Computed values

With DFT (r2SCAN), we obtain for Mg4S6Si (space group Cc) a highest polar longitudinal optical phonon frequency of 591 1/cm.
With hybrid DFT (HSE06), we obtain for Cu2MnHfS4 (space group I-42m) (+2% biaxial strain in the (010) plane) a V/N of 21.3 Å³/atom.
With r2SCAN with HSE06 band edges, we obtain for a Cd-on-Ga antisite in AgCd2GaS4 (space group I-42m) (at the chemical potential limit most favorable to the defect) an E_f(q = +1, EF = E_VBM) of 1.72 eV, an E_f(q = 0, EF = E_VBM) of 1.56 eV and an E_f(q = -1, EF = E_VBM) of 1.74 eV.
Calculations on Ge13Nd3Ru4 (space group Pm-3n) with DFT (r2SCAN) yield a shear elastic modulus of 59 GPa and a modulus of elasticity in tension of 152 GPa.
With r2SCAN+rVV10, we obtain for S2SiSr2Te2 (space group P2_1/m) a distance between the nearest silicon and sulfur atoms of 2.13 Å, a distance between the nearest silicon and tellurium atoms of 2.49 Å and a distance between the nearest strontium and sulfur atoms of 3.04 Å.
With DFT (LDA), we obtain for CsF6KZr (space group P312) a V/N of 21.1 Å³/atom.
Calculations on LaSm3N4 (space group Pm-3m) (-2.4% uniaxial strain along [110]) with DFT (r2SCAN) yield a spin polarization near EF of 99.51 %, a highest spin magnetic moment among all atomic sites of 5.059 μB, a strain energy of 6.340 meV atom⁻¹ and a σ (uniaxial, tension positive) of -5.105 GPa.
With r2SCAN+rVV10, we obtain for the 1L-Sb2Te3/In (101) interface an unrelaxed work of separation W_sep of 0.486 J m⁻², an interface distance d of 3.03 Å, a contact work function of 3.92 eV and a vacuum level change (sheet-covered minus bare surface) of 0.323 eV.